Simulation summary

Within SevenNet-l3i5 (machine-learned potential), a N dopant on an O site (N_O) in CaPd₃O₄ (Pm-3n) (1 in 16) is found to have an energy of substitution of 2.68 eV.